Calculated properties

PbGeSi4N8 (I-4); GFN1-xTB (tight binding); cell volume V: 326.2 Å³; number of atoms in the cell: 28